DFT results

| Compound | Symmetry | Theory | Maximum phonon energy [meV] |
|---|---|---|---|
| NiAs-type nickel bismuthide | - | PBEsol + SOC | 28 |
| trigonal YbAl2Si2 | #164 | PBEsol + SOC | 48 |
| tetragonal SrGa4 | #139 | DFT-r2SCAN | 29 |
| orthorhombic Ca2Ni7P4 | #31 | DFT-PBEsol | 54 |
| Y5P4S | I4/m | DFT-r2SCAN | 40 |
| rhombohedral Ni3In2S2 | #166 | DFT-r2SCAN | 50 |
| Ca3Ni4Ga4 | I-43m | DFT-r2SCAN | 37 |
| B20 PtAl | #198 | DFT-r2SCAN | 47 |
| rhombohedral Sc2VCo3 | #166 | DFT-r2SCAN | 39 |
| orthorhombic Sr4Rh | #64 | DFT-r2SCAN | 18 |
| tetragonal Ta8W | #139 | DFT-r2SCAN | 22 |